DFT results

| formula | space group | system | theory | vibrational entropy at 1000 K from SCPH with an r2SCAN-corrected machine-learning potential [J/(mol K)] | dynamical stabilization temperature (SCPH, r2SCAN-corrected potential) [K] | anharmonicity measure σ^A at 1000 K without zero-point motion (SCPH, r2SCAN-corrected potential) |
|---|---|---|---|---|---|---|
| Nd$_3$YAl$_4$O$_{12}$ | R$\bar{3}$c | temperature: 1000 | self-consistent phonons (a learned potential corrected by r²SCAN, on DFT's structure as the potential relaxed it when warm) | 874 | 0.0 | 0.34 |